First-principles data

According to PET-OMat-S (machine-learned potential), AlMn in Pm-3m, no. 221 has a unit cell volume of 25.32 Å³ and a number of atoms in the cell of 2.
According to DFT-HSE06, AuAgPdCr in Pmmm, no. 47 has a unit cell volume of 65.86 Å³ and a number of atoms in the cell of 4.
According to r2SCAN+rVV10, Ni4Ru8V3Ti in I4/mmm, no. 139 has a unit cell volume of 403.4 Å³ and a number of formula units Z of 2.
At the DFT-PBE level, HgPtCs2 in P-3m1, no. 164 shows a unit cell volume (4 atoms) of 171.0 Å³.
According to Stillinger-Weber (force field), Hg5CdS2Se4 in P1, no. 1 has a unit cell volume of 324.3 Å³ and a number of formula units Z of 1.
At the DFT-r2SCAN level, Fe5WV4 in P4/mmm, no. 123 shows a unit cell volume of 128.6 Å³ and a number of atoms in the cell of 10.
At the DFT-r2SCAN level, K2SeO3 in P-3m1, no. 164 shows a unit cell volume of 229.0 Å³, a number of atoms in the cell of 12 and a volume per atom of 19.08 Å³.
According to EAM (force field), Cu2Ag2TiZr3 in I4mm, no. 107 has a unit cell volume of 288.2 Å³ and a number of formula units Z of 2.
At the DFT-HSE06 level, SnIrZr in P-62c, no. 190 shows a unit cell volume (Z = 6) of 341.6 Å³.
At the PBE+U level, ZnNi7O8 in Amm2, no. 38 shows a unit cell volume (32 atoms) of 356.2 Å³.
According to DFT-r2SCAN, AlIn3B2N6 in Cm, no. 8 has a unit cell volume of 267.5 Å³, a number of atoms in the cell of 24 and a volume per atom of 11.15 Å³.
According to r2SCAN+rVV10, BeCd3S4 in I-42m, no. 121 has a unit cell volume of 348.5 Å³ and a number of atoms in the cell of 16.
According to PET-OMAD-S (machine-learned potential), Pb2SeS in C2/m has a unit cell volume of 432.8 Å³ and a number of formula units Z of 4.
According to PET-OMat-S (machine-learned potential), MoZrN2 in P-3m1, no. 164 has a unit cell volume (Z = 1) of 44.77 Å³.
According to PET-OMat-S (machine-learned potential), PbSi4C5 in R3m has a unit cell volume (hexagonal axes) of 358.1 Å³ and a number of formula units Z of 3.
At the SevenNet-0 (machine-learned potential) level, Au in Fm-3m, no. 225 shows a unit cell volume of 72.58 Å³ and a number of atoms in the cell of 4.
According to DFT-PBEsol, GaAuZr in F-43m, no. 216 has a unit cell volume (Z = 4) of 241.1 Å³.
At the rVV10 level, LaLiBr4 in R-3m, no. 166 shows a unit cell volume (hexagonal axes, 18 atoms) of 515.1 Å³.
According to PBE+U, VBaGe2O7 in Cmcm, no. 63 has a unit cell volume (Z = 4) of 664.8 Å³.
According to r2SCAN+U, FeBaBP2O9 in P-1, no. 2 has a unit cell volume (28 atoms) of 343.3 Å³ and a volume per atom of 12.26 Å³.
According to MACE-MPA-0 (machine-learned potential), Mg6Pb2Se7S in Cm, no. 8 has a unit cell volume of 736.6 Å³ and a number of formula units Z of 2.
According to DFT-PBE, WNbCN in Pmma, no. 51 has a unit cell volume of 84.20 Å³ and a number of formula units Z of 2.
According to DFT-r2SCAN, Cu2La in P6/mmm, no. 191 has a unit cell volume of 61.86 Å³, a number of formula units Z of 1 and a volume per atom of 20.62 Å³.
At the r2SCAN+rVV10 level, Co5V4MgLi3Ge5 in Imm2, no. 44 shows a unit cell volume (Z = 2) of 445.0 Å³ and a volume per atom of 12.36 Å³.